Calculated properties

formula & space group & system & method & remark & energy of cleavage [J m⁻²] \\
\hline
TeSeF & P$\bar{1}$ & nanosheet, N = 3 layers & SevenNet-0+D3(BJ) (machine-learned potential) & - & 0.47 \\
HgPtCl$_{6}$ & C2/m & nanosheet, number of layers: 1 & rVV10 & - & 0.31 \\
AlGeTe$_{3}$ & P$\bar{3}$1m & nanosheet, number of layers: 1 & rVV10 & - & 0.33 \\
W2Mo3S5Se5 & Cm & sheet, 2 layers & r2SCAN+rVV10 & - & 0.38 \\
HfSn$_{2}$S$_{6}$ & P$\bar{3}$1m & nanosheet, N = 3 layers & PET-OMAD-S+D3(BJ) (machine-learned potential) & - & 0.53 \\
rhombohedral arsenic telluride & - & nanosheet, N = 3 layers & r2SCAN+D3(BJ) & - & 0.38 \\
CdSn$_{2}$O$_{2}$Br$_{2}$ & C2/m & nanosheet, N = 3 layers & rVV10 & - & 0.38 \\
ordered W$_{0.5}$Mo$_{0.5}$S$_{1.5}$Se$_{0.5}$ & Cm & nanosheet, number of layers: 1 & rVV10 & - & 0.45 \\
W3MoS4Te4 & Cm & sheet, 1 layer & optB88-vdW & - & 0.34 \\
SiBiTe$_{3}$ & R$\bar{3}$ & nanosheet, N = 2 layers & r2SCAN+D3(BJ) & - & 0.28 \\
Hf$_{2}$ZrV$_{2}$Se$_{10}$ & C2/m & nanosheet, N = 2 layers & r2SCAN+D3(BJ) & - & 0.40 \\
PdTeO$_{3}$ & P2$_{1}$/m & nanosheet, N = 2 layers & rVV10 & - & 0.89 \\
WSTe & R3m & nanosheet, number of layers: 1 & rVV10 & - & 0.46 \\
Re2S3Se & P-1, no. 2 & nanosheet, layer number N = 1 & r2SCAN+D3(BJ) & - & 0.40 \\
ordered In$_{0.5}$Ga$_{0.5}$S$_{0.5}$Se$_{0.5}$ & P3m1 & nanosheet, N = 4 layers & r2SCAN+D3(BJ)-ATM & - & 0.22 \\
Hf$_{2}$ZrSe$_{4}$Te$_{2}$ & Cm & nanosheet, N = 2 layers & HSE06+D3 & - & 0.26 \\
HfSeH2 & R-3m & sheet, 1 layer & MACE-MPA-0+D3(BJ) (machine-learned potential) & - & 0.68 \\
ordered Hf$_{0.2}$Zr$_{0.8}$Se$_{2}$ & C2/m & nanosheet, N = 2 layers & r2SCAN+D3(BJ) & - & 0.38 \\
TiSn$_{2}$TaS$_{8}$ & P2/m & nanosheet, number of layers: 1 & optPBE-vdW & - & 0.32 \\
ordered AuBr$_{0.5}$I$_{0.5}$ & P4$_{2}$cm & nanosheet, N = 2 layers & optB88-vdW & - & 0.35 \\
RhTeBr & C2/m & nanosheet, number of layers: 1 & HSE06+D3 & - & 0.25 \\
MgAu$_{2}$F$_{8}$ & C2/m & nanosheet, number of layers: 1 & r2SCAN+rVV10 & - & 0.37 \\
TaMoS4 & Pmma & sheet, 2 layers & rVV10 & - & 0.49 \\
HfP$_{2}$O$_{6}$F$_{2}$ & P$\bar{3}$m1 & nanosheet, number of layers: 1 & r2SCAN+D3(BJ)-ATM & - & 0.23 \\
Ni$_{5}$AlSe$_{2}$ & I4/mmm & nanosheet, N = 3 layers & r2SCAN+D3(BJ) & doubtful & 0.54 \\